DFT results

Ta2NiPt9 (P4/mmm); r2SCAN; log moment slope with log volume: 1.59; hydrostatic bulk modulus: 258 GPa
MnGeO (Pmn21); r2SCAN; log moment slope with log volume: 0.56; hydrostatic bulk modulus: 92.8 GPa
3R-LiTiS2 (R-3m); r2SCAN; log moment slope with log volume: 0.31; hydrostatic bulk modulus: 64.7 GPa
Fe3B4 (Immm); r2SCAN; log moment slope with log volume: 1.40; hydrostatic bulk modulus: 262 GPa
Sc2CrB6 (Pbam); r2SCAN; log moment slope with log volume: 2.02; hydrostatic bulk modulus: 207 GPa
Zr6FeAg2 (P-62m); r2SCAN; log moment slope with log volume: 5.84; hydrostatic bulk modulus: 102 GPa
NiPt4Zn3 (I4/mmm); r2SCAN; log moment slope with log volume: 1.04; hydrostatic bulk modulus: 203 GPa
La3ZnSi (P-1); r2SCAN; log moment slope with log volume: 6.00; hydrostatic bulk modulus: 32.3 GPa
BaCaPtAl (R3m); r2SCAN+rVV10; log moment slope with log volume: -3.09; hydrostatic bulk modulus: 23.5 GPa
Y2FeB (R3m); r2SCAN+rVV10; log moment slope with log volume: 1.61; hydrostatic bulk modulus: 59.9 GPa
Ag2GaSnSe4 (I-4); r2SCAN+rVV10; log moment slope with log volume: 2.12; hydrostatic bulk modulus: 53.5 GPa
BaCrS2 (P4/nmm); r2SCAN; log moment slope with log volume: 0.12; hydrostatic bulk modulus: 55.4 GPa
Ti3Nb3Sn2 (R32); r2SCAN; log moment slope with log volume: 3.56; hydrostatic bulk modulus: 142 GPa
Hf2Mn3Ni (R-3m); r2SCAN; log moment slope with log volume: 1.07; hydrostatic bulk modulus: 114 GPa
W4FeIr5 (P4/mmm); r2SCAN; log moment slope with log volume: 0.59; hydrostatic bulk modulus: 334 GPa
Pd3Pt2Au (P4/mmm); r2SCAN; log moment slope with log volume: 5.97; hydrostatic bulk modulus: 201 GPa
Sr2MnCrO6 (Fm-3m); r2SCAN+U; log moment slope with log volume: 0.68; hydrostatic bulk modulus: 188 GPa
Hf2ZrCo9 (R-3m); r2SCAN; log moment slope with log volume: 1.20; hydrostatic bulk modulus: 177 GPa
MnNi2AuN (P4/mmm); r2SCAN; log moment slope with log volume: 0.67; hydrostatic bulk modulus: 194 GPa
Sr2MnSbSe5 (Cmc21); r2SCAN+rVV10; log moment slope with log volume: 0.13; hydrostatic bulk modulus: 43.4 GPa
TiFe3 (P4/mmm); r2SCAN; log moment slope with log volume: 1.02
Sr2Ir2O7 (Imma); r2SCAN; log moment slope with log volume: 0.87; hydrostatic bulk modulus: 162 GPa
Ba6AgP2 (P-31m); r2SCAN+rVV10; log moment slope with log volume: -0.74
VNiPd2 (I4/mmm); r2SCAN; log moment slope with log volume: 4.08; hydrostatic bulk modulus: 192 GPa